First-principles data

With EAM (force field), we obtain for TiMoAl6 (space group P4/mmm) (remark: doubtful: it relaxed to a cell whose proportions differ from the given one's by over 8%) a volume of the conventional unit cell (Z = 1) of 136.1 Å³.
With GGA-PBEsol, we obtain for Pt5Au (space group P-62m) a volume of the conventional unit cell (6 atoms) of 92.57 Å³.
With r²SCAN, we obtain for NaGd2Al3Si2O12 (space group No. 142) a volume of the conventional unit cell (160 atoms) of 1706 Å³ and a volume per atom of 10.66 Å³.
With r2SCAN+U+rVV10, we obtain for sarcopside-type Ni3(PO4)2 (space group P21/c) a volume of the conventional unit cell (26 atoms) of 272.2 Å³.